Calculated properties

Crystal & Space group & System & Method & Remark & Result & experimental value \\
\hline
Cu(100) (Fm$\bar{3}$m) contact to CaMg$_2$N$_2$(0001) (P$\bar{3}$m1) & - & - & r²SCAN+rVV10 with HSE06 band edges & this method failed a lab check: a barrier's change between two metals on one substrate & Φ$_{Bn}$ 2.12 eV; Φ$_{Bp}$ 1.18 eV & - \\
CmCuZnP$_2$ & P3m1, trigonal & - & r2SCAN & - & average QTAIM atomic volume of Cm 19.3 Å^3; average Bader volume of Cu 13.7 Å^3; average Bader volume of Zn 13.1 Å^3; average Bader volume of P 22.3 Å^3 & - \\
MgBa$_4$Si$_2$N$_6$ & Fddd, orthorhombic & carbon substitutional on nitrogen (C$_\text{N}$), site 16f at 0.12 0.51 0.12 & r²SCAN with HSE06 band edges & - & PL FWHM (300 K, electron capture, initial charge 0) 0.46 eV & - \\
Hf4Pd & I4/mmm & - & r2SCAN & - & lowest ω$_{opt}$(Γ) (< 0 if imaginary) 60.27 cm⁻¹ & - \\
Ga$_5$Rh$_4$Fe & P4/mmm, tetragonal & - & r2SCAN & - & Fe-site V$_{zz}$ -2.09 ×10²¹ V/m²; η$_Q$(Fe) 0.94 & - \\
MgBa$_3$Se$_4$ & Pm$\bar{3}$m, cubic & - & r2SCAN & - & conduction-band effective mass 0.16 m_e & - \\
4H-silicon carbide & - & started as P63mc (form 2) & optB88-vdW & doubtful: it includes the strain energy of another functional's geometry & ΔE$_f$ -0.30 eV/atom & formation enthalpy -66.6 kJ/mol, or -0.345 eV/atom (4H) \\
Sn$_2$AsSe & I4$_1$/amd, tetragonal & - & r²SCAN+rVV10 & - & ε″ (interband, 0.5 eV) 32; ε″ (interband, 0.75 eV) 21; ε″ (interband, 1 eV) 18; ε″ (interband, 1.25 eV) 11; ε″ (interband, 1.5 eV) 17; ε″ (interband, 2 eV) 39 & - \\
ThSbTe & P4/nmm, tetragonal & - & r²SCAN+rVV10 & - & DOS at E$_F$ with SOC 0.42 per eV per atom & - \\
Ir$_5$Rh$_2$Fe & I4/mmm, tetragonal & - & r2SCAN & - & ρ × λ (worst axis) 11.1 ×10⁻¹⁶ Ω m² & - \\
ZnNaAgSiTe$_4$ & I$\bar{4}$, tetragonal & - & PET-MAD-S 1.6 (machine-learned potential) & - & isotropic shear modulus μ (Hill approximation) 11.64 GPa; Young's modulus (Voigt–Reuss–Hill average) 31.58 GPa; elastic tensor component C$_{11}$ 45.39 GPa; elastic tensor component C$_{12}$ 32.72 GPa; elastic tensor component C$_{13}$ 28.98 GPa; elastic tensor component C$_{33}$ 58.94 GPa & - \\
In$_2$Ir$_2$Co$_2$MnTi & P$\bar{4}$m2, tetragonal & - & r2SCAN & - & bulk modulus B 172 GPa & - \\
Mn$_5$B$_6$ & Cmmm, orthorhombic & - & r2SCAN & - & second-order elastic constant C$_{11}$ 547 GPa; second-order elastic constant C$_{12}$ 117 GPa; second-order elastic constant C$_{13}$ 145 GPa; second-order elastic constant C$_{22}$ 513 GPa; second-order elastic constant C$_{23}$ 120 GPa; second-order elastic constant C$_{33}$ 401 GPa & - \\
IrNiAcO$_6$ & P312, trigonal & - & r²SCAN+U & - & hole effective mass in the ab plane 11 m_e; hole eff. mass (c direction) 3.3 m_e & - \\
Eu3Ag2In9 & Immm & - & r2SCAN & - & DOS at the Fermi level 0.29 per eV per atom & - \\
Si0.09375Ge0.90625/MgS on Ge(110) & - & - & HSE06+SOC & - & barrier height for holes going from Si$_{0.09375}$Ge$_{0.90625}$ to MgS 3.308 eV; calculated bandgap of Si$_{0.09375}$Ge$_{0.90625}$ 0.749 eV; calculated bandgap of MgS 4.534 eV & - \\
R-3m Pt3Te4(0001) on Amm2 La4O4Se3(100) & - & - & r²SCAN+rVV10 with HSE06 band edges & this method failed a lab check: a barrier's change between two metals on one substrate & Φ$_{Bn}$ 1.36 eV; Φ$_{Bp}$ 0.866 eV & - \\
In$_{0.75}$Ga$_{0.25}$As$_{0.625}$P$_{0.375}$–InP heterointerface (substrate: InP(001)) & - & - & HSE06+SOC & - & barrier height for electrons going from In$_{0.75}$Ga$_{0.25}$As$_{0.625}$P$_{0.375}$ to InP 0.250 eV; barrier height for holes going from In$_{0.75}$Ga$_{0.25}$As$_{0.625}$P$_{0.375}$ to InP 0.314 eV; calculated bandgap of In$_{0.75}$Ga$_{0.25}$As$_{0.625}$P$_{0.375}$ 0.820 eV; calculated bandgap of InP 1.384 eV & - \\
AlYTeO$_6$ & P$\bar{3}$1c, trigonal & n-type conduction & HSE06+SOC & - & thermoelectric power at 900 K and a carrier density of 1e+18 cm⁻³ -610 uV/K; thermoelectric power at 900 K and a carrier density of 1e+19 cm⁻³ -414 uV/K; thermoelectric power at 900 K and a carrier density of 1e+20 cm⁻³ -236 uV/K; thermoelectric power at 900 K and a carrier density of 1e+21 cm⁻³ -118 uV/K & - \\
half-Heusler SnPdZr & - & +1% biaxial strain in the (111) plane & r2SCAN & - & strain energy per atom 3.164 meV/atom; average in-plane stress (σ$_{xx}$ + σ$_{yy}$)/2 (tensile > 0) 2.347 GPa & - \\
Tc$_5$Nb$_4$Ti & P4/mmm, tetragonal & - & r2SCAN & - & mean atomic volume 15.8 Å³/atom & - \\
indium phosphate & Pnma, orthorhombic & at 600 K & r2SCAN & - & lattice thermal conductivity (κ$_l$) along [100] 2.4 W/(m·K); phonon thermal conductivity along b 2.2 W/(m·K); κ$_L$,c 1.9 W/(m·K) & - \\
NpPbK$_2$Se$_4$ & P2/m, monoclinic & - & r²SCAN+rVV10 & - & Np spin moment magnitude (with SOC) 2.92 μB & - \\
Zn$_2$SrBr$_6$ & C2/c, monoclinic & - & r²SCAN+rVV10 shifted to the HSE06 gap & - & refractive index at 589 nm nearly parallel to a* 1.84; b-axis refractive index at 589 nm 1.85; principal refractive index at 589 nm (axis inclined 7° to c) 1.87 & - \\
La$_5$Te$_5$S & C2/m, monoclinic & - & r²SCAN+rVV10 & - & real part of the dielectric function at 633 nm 5.6; imaginary dielectric function ε$_2$(633 nm) 2.3 & - \\
ZnHgMg$_2$S$_4$ & I$\bar{4}$2m, tetragonal & lanthanum substitutional on mercury (La$_\text{Hg}$) & HSE06 & further charges may be stable & (+1/0) CTL above the VBM 2.75 eV; (+1/0) CTL below the CBM 0.04 eV & - \\
Sn$_2$RhY$_3$ & Pnma, orthorhombic & - & r2SCAN & - & 4d orbital population per Y atom (occupied states) 1.9; centroid of the occupied Y 4d PDOS (E$_F$ = 0) -1.93 eV; 4d orbital population per Rh atom (occupied states) 8.4; centroid of the occupied Rh 4d PDOS (E$_F$ = 0) -2.46 eV; 5s orbital population per Sn atom (occupied states) 1.3; centroid of the occupied Sn 5s PDOS (E$_F$ = 0) -7.57 eV & - \\
Fe$_3$Nb$_2$Ge & P6$_3$/mmc, hexagonal & double counting: fixed, bands: r2scan, kelvin: 600 & r²SCAN+DMFT at 600 K with a fixed double counting, paramagnetic & - & calculated paramagnetic-phase band gap from dynamical mean-field theory 0.0 eV; largest long-lived local moment along one axis in paramagnetic DMFT 1.02 μB; maximum instantaneous local moment along a single axis (DMFT) 2.00 μB & - \\
Zn$_4$P$_6$ON$_{12}$ & I$\bar{4}$3m, cubic & nitrogen interstitial (N$_\text{i}$), in equilibrium with the phases into which the crystal would decompose & r²SCAN with HSE06 band edges & - & defect formation energy at mid-gap 3.83 eV & - \\
Sc2Mg5In & Amm2 & - & r2SCAN & metallic, and in good metals electrons carry most of the heat & Pugh's ductility index (B/G) 1.85; longitudinal speed of sound 5.36 km s⁻¹; transverse speed of sound 3.00 km s⁻¹; mean acoustic wave velocity 3.34 km s⁻¹; Debye temp. 353 K; lower limit of lattice thermal conductivity 0.80 W/(m·K) & - \\
β-technetium trichloride & - & - & r²SCAN+rVV10 & - & 1D u$_{rms}$(Tc) at 298 K 0.095 Å; 1D u$_{rms}$(Cl) at 298 K 0.116 Å & - \\
AlAuLu & P31m, trigonal & - & HSE06 & - & electronic DOS in a window of about ±0.4 eV centered on the Fermi energy 0.397 states/eV per atom & - \\